DFT results

tetragonal AgInS2 / r2SCAN meta-GGA / unit-cell volume 393.8 Å³ / number of atoms in the cell 16
SrScSb (I4/mmm) / MACE-MPA-0 (machine-learned potential) / unit cell volume (12 atoms) 362.6 Å³ / volume per atom 30.21 Å³
Ru2PtAg (Pmmm) / DFT-LDA / volume of the unit cell 56.89 Å³ / number of atoms in the cell 4
BAl2Sb2As (P3m1) / HSE06 hybrid DFT / unit cell volume 287.4 Å³ / number of formula units Z 2